Computed values

Crystal	Space group	Theory	Result
Hf6CO2	P-31m	PBEsol+U	density of states within about 0.2 eV of the Fermi level 0.788 states/eV per atom
Ag3CuCl4	Pmn2_1	an optimally tuned hybrid (PBE-based, with a spin-orbit correction)	theoretical excess of the least direct gap over the band gap, by the optimally tuned hybrid 0.00 eV